[DFT-r2SCAN] Na3AlH2P2O9 in No. 12: average vibrational frequency of the sodium atoms = 195 cm-1, average vibrational frequency of the aluminum atoms = 414 cm-1, average vibrational frequency of the hydrogen atoms = 1654 cm-1, average vibrational frequency of the phosphorus atoms = 649 cm-1, average vibrational frequency of the oxygen atoms = 511 cm-1
[r²SCAN+U] MnAs2O4 in No. 135: average vibrational frequency of the manganese atoms = 195 cm-1, average vibrational frequency of the arsenic atoms = 222 cm-1, average vibrational frequency of the oxygen atoms = 410 cm-1
[r²SCAN+U] PtCoF6 in No. 148: average vibrational frequency of the cobalt atoms = 218 cm-1, average vibrational frequency of the platinum atoms = 197 cm-1, average vibrational frequency of the fluorine atoms = 337 cm-1
[r²SCAN+U] Mn2GdO5 in No. 55: average vibrational frequency of the gadolinium atoms = 138 cm-1, average vibrational frequency of the manganese atoms = 319 cm-1, average vibrational frequency of the oxygen atoms = 457 cm-1
[DFT-r2SCAN] VGa3O7 in No. 160: average vibrational frequency of the gallium atoms = 236 cm-1, average vibrational frequency of the vanadium atoms = 440 cm-1, average vibrational frequency of the oxygen atoms = 461 cm-1
[DFT-r2SCAN] Ag2Sr5O8 in No. 139: average vibrational frequency of the silver atoms = 198 cm-1, average vibrational frequency of the strontium atoms = 137 cm-1, average vibrational frequency of the oxygen atoms = 364 cm-1
[r²SCAN+U] CrSnO4 in P21/c: average vibrational frequency of the chromium atoms = 314 cm-1, average vibrational frequency of the tin atoms = 205 cm-1, average vibrational frequency of the oxygen atoms = 465 cm-1
[r²SCAN+rVV10] AuCdCsS2 in No. 67: average vibrational frequency of the cesium atoms = 53 cm-1, average vibrational frequency of the cadmium atoms = 95 cm-1, average vibrational frequency of the gold atoms = 71 cm-1, average vibrational frequency of the sulfur atoms = 236 cm-1
[r²SCAN+rVV10] Ag3SbSe4 in Pmn21: average vibrational frequency of the silver atoms = 72 cm-1, average vibrational frequency of the antimony atoms = 148 cm-1, average vibrational frequency of the selenium atoms = 135 cm-1
[r²SCAN+rVV10] In2GeS in I-42d: average vibrational frequency of the indium atoms = 112 cm-1, average vibrational frequency of the germanium atoms = 178 cm-1, average vibrational frequency of the sulfur atoms = 220 cm-1
[DFT-r2SCAN] ilmenite-type LiTaO3 in R-3: average vibrational frequency of the lithium atoms = 260 cm-1, average vibrational frequency of the tantalum atoms = 179 cm-1, average vibrational frequency of the oxygen atoms = 464 cm-1
[DFT-r2SCAN] K2CuC2O6 in No. 43: average vibrational frequency of the potassium atoms = 130 cm-1, average vibrational frequency of the copper atoms = 210 cm-1, average vibrational frequency of the carbon atoms = 989 cm-1, average vibrational frequency of the oxygen atoms = 496 cm-1
[DFT-r2SCAN] ScLaGe in No. 139: average vibrational frequency of the lanthanum atoms = 97 cm-1, average vibrational frequency of the scandium atoms = 165 cm-1, average vibrational frequency of the germanium atoms = 135 cm-1
[DFT-r2SCAN] YPt5Al2 in I4/mmm: average vibrational frequency of the yttrium atoms = 171 cm-1, average vibrational frequency of the platinum atoms = 105 cm-1, average vibrational frequency of the aluminum atoms = 304 cm-1
[r²SCAN+rVV10] Al4BaSe7 in No. 7: average vibrational frequency of the barium atoms = 49 cm-1, average vibrational frequency of the aluminum atoms = 318 cm-1, average vibrational frequency of the selenium atoms = 142 cm-1
[r²SCAN+U] NiLuO3 in No. 14: average phonon frequency = 347 cm-1, first-moment Debye temperature = 665 K, max. phononic bandgap width = 0 cm-1, zero-point vibrational energy (ZPVE) = 64.5 meV atom⁻¹, isochoric specific heat capacity (298 K) = 0.344 J/g·K
[r²SCAN+U+rVV10] MoCl3 in No. 163: average vibrational frequency of the molybdenum atoms = 176 cm-1, average vibrational frequency of the chlorine atoms = 202 cm-1